Simulation summary

r²SCAN+rVV10 predicts that GaAl4P5 (space group R3m) has a Debye-averaged speed of sound of 4.80 km s⁻¹, a highest acoustic velocity v$_{max}$ over all propagation directions of 8.32 km s⁻¹, a minimum acoustic velocity v$_{min}$ over all propagation directions of 3.92 km s⁻¹, a Z$_{ac}$ (polycrystalline) of 20.8 MRayl and a κ$_{min}$ (Cahill, 300 K) of 1.01 W/m-K.